Computed values

With PET-OMAD-S+D3(BJ) (machine-learned potential), we obtain for S in Pnnm a unit cell volume (24 atoms) of 538.9 Å³.

Calculations on Ga2Al5As5Sb2 in R3m with GFN1-xTB (tight binding) yield a unit cell volume (hexagonal axes) of 991.3 Å³, a number of formula units Z of 3 and a volume per atom of 23.60 Å³.

Calculations on TiBH in R-3m with DFT (PBE) yield a unit cell volume (hexagonal axes, Z = 6) of 141.7 Å³ and a volume per atom of 7.870 Å³.

Calculations on Ag2Se in Pn-3m with PBE+D3 yield a unit cell volume (6 atoms) of 181.0 Å³.

Calculations on AuAlGa in F-43m with MACE-MPA-0 (machine-learned potential) yield a unit cell volume (Z = 4) of 228.4 Å³.

With r2SCAN meta-GGA, we obtain for YSi3 in I4/mmm a unit cell volume (Z = 8) of 565.1 Å³.

Calculations on CoIr2Ge4 in C2/m with DFT (PBEsol) yield a unit cell volume (14 atoms) of 209.1 Å³ and a volume per atom of 14.93 Å³.

With PET-OMat-S (machine-learned potential), we obtain for BaSeO4 in F-43m a unit cell volume of 461.5 Å³, a number of atoms in the cell of 24 and a volume per atom of 19.23 Å³.